Simulation summary

La2Pd4InSn3 (No. 115)
functional: r2SCAN
interband ε2 (3 eV): 8.1
interband ε2 (5 eV): 7.0

La4Ni3C5 (No. 12)
functional: r2SCAN
interband ε2 (3 eV): 7.7
interband ε2 (5 eV): 6.4

ScZr5 (No. 65)
functional: r2SCAN
interband ε2 (0.5 eV): 67
interband ε2 (0.75 eV): 43
interband ε2 (1 eV): 41
interband ε2 (1.25 eV): 31
interband ε2 (1.5 eV): 25
interband ε2 (2 eV): 17

Sc5Al (No. 123)
functional: r2SCAN
interband ε2 (0.5 eV): 66
interband ε2 (0.75 eV): 49
interband ε2 (1 eV): 31
interband ε2 (1.25 eV): 25
interband ε2 (1.5 eV): 19
interband ε2 (2 eV): 14